Calculated properties

According to r2SCAN meta-GGA, Ca4Pd4Si3 (space group C2/c) has a bulk modulus of 79 GPa.

According to r2SCAN meta-GGA, triclinic Gd₂W₂O₉ (space group P1̄, No. 2) has a bulk modulus of 120 GPa.

Measurements on ZrC (Fm-3m) find a bulk modulus of 223.1 GPa (rock salt, single crystal, from stiffness constants). At the r2SCAN meta-GGA level, rocksalt ZrC (space group Fm3̄m, No. 225) shows a bulk modulus of 231 GPa.

At the MACE-MPA-0 (machine-learned potential) level, orthorhombic W₂CSi (space group Pmn2₁, No. 31) shows a bulk modulus of 236 GPa.

According to r2SCAN meta-GGA, Zr5MnZn4 (space group P4/mmm) has a bulk modulus of 103 GPa.

According to r2SCAN meta-GGA, Ca2InTaO6 (space group P21/c) has a bulk modulus of 165 GPa.

According to r2SCAN meta-GGA, Ta6VPd (space group I4/mmm) has a bulk modulus of 199 GPa.

According to r2SCAN meta-GGA, orthorhombic Sc₅VRu₆ (space group Cmmm, No. 65) has a bulk modulus of 167 GPa.

At the r2SCAN meta-GGA level, Li2MgSiTe4 (space group I-4) shows a bulk modulus of 28 GPa.

According to r2SCAN meta-GGA, Li8Th3ZrTe12 (space group C2) has a bulk modulus of 28 GPa.

According to r2SCAN+rVV10, orthorhombic BaCuScTe₂Se (space group Cmcm, No. 63) has a bulk modulus of 51 GPa.

According to r2SCAN+rVV10, monoclinic BiRuTe (space group P2₁/c, No. 14) has a bulk modulus of 112 GPa.

According to r2SCAN meta-GGA, cubic Li₆Pr₃Bi₃Te₄O₂₄ (space group I4₁32, No. 214) has a bulk modulus of 119 GPa.

At the DFT (PBEsol) level, Sc6AlSnC2 (space group Fm-3m) shows a bulk modulus of 108 GPa.

According to r2SCAN+rVV10, tetragonal ordered Ba₀.₈Sr₀.₂O (space group I4/m, No. 87) has a bulk modulus of 81 GPa.

According to r2SCAN meta-GGA, La3Ir2Pt2Si4 (space group Immm) has a bulk modulus of 140 GPa.

According to r2SCAN meta-GGA, monoclinic Sr₄Ni₄Sn₇Si (space group Cm, No. 8) has a bulk modulus of 66 GPa.

At the DFT (PBEsol) level, MgZn3Se3Te (space group Amm2) shows a bulk modulus of 56 GPa.

At the r2SCAN meta-GGA level, Sr3CuRhO6 (space group C2/c) shows a bulk modulus of 109 GPa.

According to DFT (PBEsol), Ba4ScSnSb2O12 (space group R-3m) has a bulk modulus of 146 GPa.

At the r2SCAN+rVV10 level, SnP2O6F2 (space group P-3) shows a bulk modulus of 30 GPa.

According to r2SCAN+U, monoclinic TlMnF₄·H₂O (space group C2/c, No. 15) has a bulk modulus of 28 GPa.

At the r2SCAN+rVV10 level, HgB2S2 (space group P-3m1) shows a bulk modulus of 54 GPa.

According to r2SCAN meta-GGA, MgRuBi (space group I4/mmm) has a bulk modulus of 77 GPa.